With GGA-PBEsol, we obtain for IrWO5 [Amm2] a conventional cell volume (Z = 2) of 182.7 Å³.

Calculations on MoSn2 [I4/mmm] with r²SCAN yield a conventional cell volume of 116.7 Å³ and a number of formula units Z of 2.

With r²SCAN+U, we obtain for PbHfV2O8 [I-4] a conventional cell volume (24 atoms) of 285.4 Å³.

Calculations on Ta2MoIr8Ni [P3m1] with GGA-PBEsol yield a conventional cell volume (Z = 1) of 180.3 Å³ and a volume per atom of 15.02 Å³.

Calculations on Ru5Pt3Ag2 [Cmmm] with PET-OMat-S (machine-learned potential) yield a conventional cell volume (20 atoms) of 300.3 Å³.

With r²SCAN, we obtain for Sr2CuAl7 [P-4m2] a conventional cell volume (10 atoms) of 213.4 Å³.

Calculations on Pd4Au [Immm] with r²SCAN yield a conventional cell volume of 154.6 Å³ and a number of formula units Z of 2.

Calculations on Cs2CuTaSe4 [C2] with r²SCAN+rVV10 yield a conventional cell volume (Z = 2) of 526.1 Å³.

With PET-OMAD-S (machine-learned potential), we obtain for InScN2 [P3m1] a conventional cell volume of 59.07 Å³ and a number of atoms in the cell of 4.

Calculations on YAgCuTe3 [P21/m] with r²SCAN+rVV10 yield a conventional cell volume (12 atoms) of 314.6 Å³.

Calculations on Fe2PtCo [Pmmm] with PET-OMat-S (machine-learned potential) yield a conventional cell volume (Z = 1) of 50.99 Å³ and a volume per atom of 12.75 Å³.

With LDA, we obtain for AgAl3 [Pmmn] a conventional cell volume of 126.4 Å³, a number of atoms in the cell of 8 and a volume per atom of 15.80 Å³.

Calculations on TiTa2Mo4 [C2/m] with r²SCAN yield a conventional cell volume (Z = 2) of 229.3 Å³ and a volume per atom of 16.38 Å³.

Calculations on W5Ti3 [R32] with EAM (force field) yield a conventional cell volume (hexagonal axes) of 415.9 Å³, a number of formula units Z of 3 and a volume per atom of 17.33 Å³.

With revPBE+D3, we obtain for GdCd4O(BO3)3 [Cm] a conventional cell volume of 439.9 Å³ and a number of formula units Z of 2.

With r²SCAN+U+rVV10, we obtain for Rb2WI6 [I4/m] a conventional cell volume of 723.1 Å³ and a number of atoms in the cell of 18.

Calculations on Nd3Ta2N6 [I4/mmm] with r²SCAN yield a conventional cell volume (22 atoms) of 322.3 Å³.

With r²SCAN+rVV10, we obtain for magnetoplumbite-type barium hexagallate a conventional cell volume (64 atoms) of 665.6 Å³.

With r²SCAN, we obtain for BaIrAl2In2 [Pmc21] a conventional cell volume of 284.3 Å³, a number of atoms in the cell of 12 and a volume per atom of 23.69 Å³.

With r²SCAN, we obtain for CaCu6O8 [Fm-3m] a conventional cell volume of 767.4 Å³ and a number of atoms in the cell of 60.

Calculations on LiNbSe3 [P4mm] with GGA-PBEsol yield a conventional cell volume of 138.1 Å³, a number of formula units Z of 1 and a volume per atom of 27.61 Å³.

With SevenNet-l3i5 (machine-learned potential), we obtain for EuAgO2 [R-3m] a conventional cell volume (hexagonal axes) of 218.4 Å³ and a number of atoms in the cell of 12.

With r²SCAN, we obtain for YThCo2Sn2 [P4/nmm] a conventional cell volume of 271.7 Å³, a number of formula units Z of 2 and a volume per atom of 22.64 Å³.

With HSE, we obtain for TaTi4WRu6 [Imm2] a conventional cell volume (24 atoms) of 348.8 Å³.